Calculated properties

HSE06 run on TaCo2In (P4/mmm, #123) finished: DOS within ~0.2 eV of EF = 0.234 states/eV per atom, degree of spin polarisation around EF = 44.59 %, highest spin magnetic moment among all atomic sites = 1.429 μ_B
OFR2 run on δ′-Ti2N (I41/amd) finished: DOS within ~0.2 eV of EF = 0.434 states/eV per atom
PBEsol run on NbRh2Al (P4/mmm, #123), (110) slab, slab thickness = 8.1 Å finished: DOS within ~0.2 eV of EF = 0.824 states/eV per atom
LDA run on ScHf3C2S2 (P3m1, #156) finished: DOS within ~0.2 eV of EF = 0.329 states/eV per atom
EV93 run on V3Co7 (C2/m, #12), (100) slab, slab thickness = 12.4 Å (remark: doubtful) finished: DOS within ~0.2 eV of EF = 0.760 states/eV per atom, degree of spin polarisation around EF = -43.92 %, highest spin magnetic moment among all atomic sites = 1.453 μ_B
r2SCAN+rVV10 run on AuAl (P21/m, #11) finished: DOS within ~0.2 eV of EF = 0.217 states/eV per atom
optB88-vdW run on Ni3In2Se2 shandite, -1.5% (11-20) biaxial strain finished: DOS within ~0.2 eV of EF = 0.538 states/eV per atom
LDA run on PtNO2F6 (Cmmm, #65), P = 1 GPa finished: DOS within ~0.2 eV of EF = 0.701 states/eV per atom, degree of spin polarisation around EF = -61.90 %, highest spin magnetic moment among all atomic sites = 0.476 μ_B
r2SCAN run on Ti3Zn5 (Pmmm) finished: DOS within ~0.2 eV of EF = 0.546 states/eV per atom, degree of spin polarisation around EF = -0.18 %, highest spin magnetic moment among all atomic sites = 0.807 μ_B
r2SCAN run on NiMgGe (P4/nmm), on the lattice of NiAlGe finished: DOS within ~0.2 eV of EF = 0.468 states/eV per atom, direction-averaged ωp = 6.079 eV, in-plane Drude plasma frequency = 6.610 eV, unscreened plasma frequency along c = 4.843 eV, direction-averaged ρλ = 8.938 10⁻¹⁶ Ω m², basal-plane ρλ = 7.614 10⁻¹⁶ Ω m²
BEEF-vdW run on ScBi2Se4 (R-3m, #166) finished: DOS within ~0.2 eV of EF = 0.465 states/eV per atom
PBEsol run on YNi4Sn (Cmmm, #65) finished: DOS within ~0.2 eV of EF = 0.766 states/eV per atom
PBEsol run on CaCu2In (R-3m, #166) finished: DOS within ~0.2 eV of EF = 0.411 states/eV per atom, mean carrier speed at the Fermi energy = 7.581 10⁵ m/s, VRH shear modulus G = 27.02 GPa, modulus of elasticity (Hill average) = 68.70 GPa, C11 = 140.4 GPa, C12 = 67.81 GPa
r2SCAN run on Rb4NbO4 (C2/m) finished: DOS within ~0.2 eV of EF = 0.568 states/eV per atom
r2SCAN run on MgZr3C (Pm-3m, #221) finished: DOS within ~0.2 eV of EF = 0.480 states/eV per atom, direction-averaged ωp = 3.728 eV, direction-averaged ρλ = 16.90 10⁻¹⁶ Ω m²
r2SCAN+SOC run on HfTi2Al4 (I4/mmm, #139), (101) slab, slab thickness = 16.6 Å finished: DOS within ~0.2 eV of EF = 0.792 states/eV per atom